First-principles data

compound; symmetry; method; result
LiMn4Sb3; I-4m2; r2SCAN+rVV10; "volume of the unit cell (Z = 2) 393.0 Å³; volume per atom 24.56 Å³"
SrSnF4; Pcca, no. 54; r2SCAN+rVV10; "conventional cell volume 374.9 Å³; number of formula units Z 4"
Ba3PBi; P63/mmc; PET-OMat-S+D3(BJ) (machine-learned potential); unit cell volume (Z = 2) 393.6 Å³
Hf2S3Se; Pm, no. 6; rVV10; "unit cell volume (6 atoms) 141.3 Å³; volume per atom 23.54 Å³"
Ti3SnO7; P2_1/m, no. 11; r2SCANh; "unit-cell volume 261.8 Å³; number of atoms in the cell 22; volume per atom 11.90 Å³"
ZrCr2; I41/amd; r2SCAN meta-GGA; "conventional cell volume 201.0 Å³; number of formula units Z 4"
LaAc3Ni; Pm-3m, no. 221; r2SCAN meta-GGA; "unit cell volume 199.0 Å³; number of formula units Z 1"
Sr3PuN4; Fmm2, no. 42; r2SCAN meta-GGA; "unit cell volume 560.0 Å³; number of formula units Z 4; volume per atom 17.50 Å³"
BaSrV2O6; P-6m2, no. 187; PET-OMat-S (machine-learned potential); "unit-cell volume 138.6 Å³; number of formula units Z 1; volume per atom 13.86 Å³"
La5NO2SeS3; Cm, no. 8; DFT (PBEsol); "cell volume V (Z = 4) 1045 Å³; volume per atom 21.77 Å³"
BaCa5ZrO8; Immm; rigid-ion Morse (force field); "unit cell volume 467.0 Å³; number of atoms in the cell 30"
LaAlGa2O6; R3, no. 146; DFT (PBEsol); unit cell volume (hexagonal axes, Z = 3) 324.2 Å³
Ti2V2C3; C2/m, no. 12; DFT (PBEsol); "conventional cell volume (14 atoms) 147.7 Å³; volume per atom 10.55 Å³"
GeZnTe2; R-3m; DFT-LDA; "unit cell volume (hexagonal axes) 284.7 Å³; number of formula units Z 3"
Zr2WTiSi4; Pm, no. 6; DFT-LDA; unit-cell volume (Z = 1) 123.5 Å³
ZnAlNO; Pmc2_1, no. 26; PET-OMat-S (machine-learned potential); unit cell volume (8 atoms) 91.24 Å³
La4Ni2Zn2BC; I4/mmm, no. 139; r2SCAN+SOC; cell volume V (Z = 2) 435.3 Å³
HfZrW2Mo2; Imm2; DFT (PBEsol); "unit cell volume 214.3 Å³; number of formula units Z 2; volume per atom 17.86 Å³"
K2MgO2; Ibam; r2SCAN meta-GGA; conventional cell volume (20 atoms) 336.6 Å³
Y2Ge5; Pmmn, no. 59; r2SCAN meta-GGA; cell volume (14 atoms) 294.3 Å³
CdSnO2; P4/mmm, no. 123; DFT (PBE); "unit-cell volume 60.72 Å³; number of atoms in the cell 4; volume per atom 15.18 Å³"
VCr3Al2C2; P3m1, no. 156; r2SCAN meta-GGA; "volume of the conventional unit cell 91.60 Å³; number of formula units Z 1"
Ca3BaO; Pm-3m; DFT (PBEsol); "cell volume 146.4 Å³; number of atoms in the cell 5; volume per atom 29.28 Å³"
HgTiN2; P6_3/mmc, no. 194; r2SCAN meta-GGA; "cell volume V 104.4 Å³; number of formula units Z 2"
Bi24Cu7FeO48; C2; r2SCAN+U; volume of the unit cell (Z = 2) 2450 Å³
Rb2NaRhF6; Fm-3m, no. 225; DFT (PBEsol); "conventional cell volume 606.9 Å³; number of formula units Z 4"
rock-salt BaSe; Fm-3m; rev-vdW-DF2; "volume of the unit cell (Z = 4) 287.4 Å³; volume per atom 35.93 Å³"
GaAl3P3N; Amm2, no. 38; BEEF-vdW; cell volume V (16 atoms) 292.5 Å³
Eu4Sb2O; I4/mmm, no. 139; r2SCAN+rVV10; "cell volume (Z = 2) 391.7 Å³; volume per atom 27.98 Å³"
Al3P2Sb; Immm; MACE-MPA-0 (machine-learned potential); cell volume V (12 atoms) 223.8 Å³
HfZr3O8; P-4m2, no. 115; r2SCAN+D3(BJ); "volume of the conventional unit cell 133.7 Å³; number of atoms in the cell 12"
Ta2NbMo3; P4/mmm; PET-OMat-S (machine-learned potential); volume of the conventional unit cell (6 atoms) 101.2 Å³